ScAl3N4 in Amm2; r2SCAN; volume of the conventional unit cell 182.2 Å³; number of atoms in the cell 16
Li2Mn2CrO6 in P2_1; r2SCAN+U; volume of the conventional unit cell 218.7 Å³; number of formula units Z 2
RbCuCoO2 in P2_1; r2SCAN+U; volume of the conventional unit cell (80 atoms) 1529 Å³; volume per atom 19.11 Å³
CuAu-ordered InGaP2 in P-4m2; LDA; volume of the conventional unit cell 88.05 Å³; number of formula units Z 1
Ba2ZnPoO6 in Fm-3m; r2SCAN; volume of the conventional unit cell (40 atoms) 572.4 Å³
Co2NiSi6 in I4/mmm; SevenNet-l3i5 (machine-learned potential); volume of the conventional unit cell (Z = 2) 232.5 Å³; volume per atom 12.92 Å³
SrFeO2F in Imma; r2SCAN; volume of the conventional unit cell 246.0 Å³; number of formula units Z 4; volume per atom 12.30 Å³
Hf16Ta2CdGa4C12Bi4 in P2/m; r2SCAN; volume of the conventional unit cell (39 atoms) 673.1 Å³